| Crystal | Symmetry | System | Functional | Result |
|---|---|---|---|---|
| (10-1)-oriented monoclinic Ca2 Ga1 Ge1 P1 surface | #11 | Ge-terminated, with Ca beneath | r²SCAN+rVV10 | outward relaxation of surface Ge atoms relative to the slab center -0.42 Å |
| (111)-oriented cubic ordered W0.75Mo0.25 surface | #225 | terminated by half a plane of Mo, with W beneath | r2SCAN | outward relaxation of surface Mo atoms relative to the slab center -0.29 Å |
| (100)-oriented NaCl-type scandium monobismuthide surface | - | ScBi-terminated, with ScBi beneath | r²SCAN+rVV10 | outward relaxation of surface Sc atoms relative to the slab center -0.14 Å; outward relaxation of surface Bi atoms relative to the slab center 0.15 Å |
| (001)-oriented orthorhombic Ba2 Ca1 F6 surface | #71 | Ba-terminated, with 2 F beneath | r2SCAN | outward relaxation of surface Ba atoms relative to the slab center -0.11 Å |
| (110)-oriented cubic O6 Re1 Sr2 Yb1 surface | #225 | terminated by 2 O, with Sr2YbReO2 beneath | r2SCAN | outward relaxation of surface O atoms relative to the slab center -0.24 Å |
| (110)-oriented orthorhombic Ge2 Y1 surface | #63 | Ge-terminated, with Ge and Y beneath | r2SCAN | outward relaxation of surface Ge atoms relative to the slab center -0.52 Å |
| (100)-oriented cubic Ir1 Ni1 Ti2 surface | #225 | terminated by half a plane of Ti, with NiIr beneath | r2SCAN | outward relaxation of surface Ti atoms relative to the slab center -0.13 Å |
| (31-1)-oriented monoclinic Ba2 O8 Sn3 surface | #12 | O-terminated, with O and Sn beneath | r2SCAN | outward relaxation of surface O atoms relative to the slab center -0.12 Å |